Calculated properties

## tetragonal La-Au-Ga compound LaAuGa$_{6}$ in P4/mmm, tetragonal, +1% (100) biaxial strain
PET-OMat-S (machine-learned potential) results
volume: 21 A^3/atom

## monoclinic Rb$_{3}$BAs$_{2}$ in C2/c, monoclinic, positive charge carriers (holes)
HSE06+SOC results
peak τ-scaled power factor σS²/τ at 300 K: 6.1 ×10¹⁰ W/(m K² s)
peak τ-scaled power factor σS²/τ at 600 K: 12 ×10¹⁰ W/(m K² s)
peak τ-scaled power factor σS²/τ at 900 K: 15 ×10¹⁰ W/(m K² s)

## orthorhombic SnGeS$_{3}$ in Pnma, orthorhombic
rev-vdW-DF2 results
magnetic moment per atom: 0.0 μ_B/atom

## C20H18N2O8 in P-1
r2SCAN+rVV10 results
distance between the nearest hydrogen and oxygen atoms: 1.04 Å
distance between the nearest hydrogen and nitrogen atoms: 1.05 Å
distance between the nearest carbon and hydrogen atoms: 1.08 Å
distance between the nearest carbon and oxygen atoms: 1.22 Å
nearest-neighbour C–C distance: 1.34 Å

## amorphous Hf$_{25.8}$Al$_{6.3}$La$_{2.8}$O$_{65.2}$
r2SCAN+rVV10 results
remark: a learned potential made the glass
average Z*(Al): 2.98 e
average Z*(Hf): 4.90 e
average Z*(La): 4.32 e
average Z*(O): -2.41 e

## tetragonal iron nickel silicide (Fe$_{2}$Ni$_{9}$Si) in P4/mmm, tetragonal
PBEsol results
density ρ: 8.781 g/cm3
mean nearest-neighbor separation: 2.453 Å
unit cell dimension a: 3.487 Å
c lattice constant: 10.39 Å
average Si-site bond length (12 nearest neighbors): 2.451 Å

## orthorhombic lanthanum iridium oxide (LaIrO$_{3}$) in Pnma, orthorhombic, (010) surface plane, terminated by half a layer of Ir over O
r²SCAN results
surface energy per unit area: 1.6 J m-2

## trigonal K$_{2}$HfP$_{2}$O$_{8}$ in P-3, trigonal
r²SCAN results
in-plane electron effective mass m*$_{ab}$: 0.63 m0
c-axis electron effective mass: 0.69 m0

## monoclinic cesium thallium iridium oxide (Cs$_{2}$Tl$_{2}$IrO$_{4}$) in C2/m, monoclinic
r²SCAN results
Néel temperature T$_{N}$: 67 K
mean-field critical temperature: 95 K
Weiss temperature θ$_{W}$: -77 K
magnon bandwidth: 20 meV
spin-wave velocity along the fastest direction: 15 km/s
velocity of the slowest spin waves: 5.6 km/s

## tetragonal Ti-Rh-Al compound TiRh$_{5}$Al$_{4}$ in P4/mmm, tetragonal
r²SCAN results
computed energy gap: 0.0 eV

## Sr2IrNbO6 in C2/m
r²SCAN results
ΔE$_{hull}$: 4 meV per atom
E$_{coh}$: 6.04 eV per atom
density ρ: 7.32 g/cm3
formation energy E$_{f}$ calculated with spin–orbit coupling (SOC): -2.625 eV per atom

## tetragonal Al$_{2}$SeS$_{2}$ in I4$_{1}$md, tetragonal, positive charge carriers (holes)
r2SCAN+SOC results
peak τ-scaled power factor σS²/τ at 300 K: 13 ×10¹⁰ W/(m K² s)
peak τ-scaled power factor σS²/τ at 600 K: 16 ×10¹⁰ W/(m K² s)
peak τ-scaled power factor σS²/τ at 900 K: 17 ×10¹⁰ W/(m K² s)